Computed values

Calculations on hexagonal Pd<sub>6</sub>In<sub>2</sub>Te (space group P-62m, #189) with r2SCAN yield a 450 nm reflectance of 49 %, a 550 nm reflectance of 62 %, a 633 nm reflectance of 65 % and a 650 nm reflectance of 64 %. Calculations on rhombohedral Mg<sub>4</sub>PdPt<sub>2</sub> (space group R-3m, #166) with r2SCAN yield a 450 nm reflectance of 63 %, a 550 nm reflectance of 65 %, a 633 nm reflectance of 68 % and a 650 nm reflectance of 69 %. Calculations on hexagonal CaMgGa (space group P-62m, #189) with r2SCAN yield a 450 nm reflectance of 61 %, a 550 nm reflectance of 59 %, a 633 nm reflectance of 63 % and a 650 nm reflectance of 63 %. Calculations on CaLaMgZn (space group F-43m) with r2SCAN yield a 450 nm reflectance of 53 %, a 550 nm reflectance of 68 %, a 633 nm reflectance of 59 % and a 650 nm reflectance of 58 %. With r2SCAN, we obtain for tetragonal Ca<sub>4</sub>RhPd<sub>3</sub> (space group P4/mmm, #123) a 450 nm reflectance of 53 %, a 550 nm reflectance of 63 %, a 633 nm reflectance of 71 % and a 650 nm reflectance of 72 %. Calculations on tetragonal Ti<sub>2</sub>TaIn (space group P4/mmm, #123) with r2SCAN yield a 450 nm reflectance of 48 %, a 550 nm reflectance of 52 %, a 633 nm reflectance of 52 % and a 650 nm reflectance of 52 %. Calculations on trigonal Pa<sub>2</sub>AsON (space group P3m1, #156) with r2SCAN yield a 450 nm reflectance of 35 %, a 550 nm reflectance of 44 %, a 633 nm reflectance of 33 % and a 650 nm reflectance of 32 %. Calculations on tetragonal La<sub>2</sub>NiAu<sub>3</sub>Al<sub>4</sub> (space group P-4m2, #115) with r2SCAN yield a 450 nm reflectance of 50 %, a 550 nm reflectance of 49 %, a 633 nm reflectance of 51 % and a 650 nm reflectance of 52 %.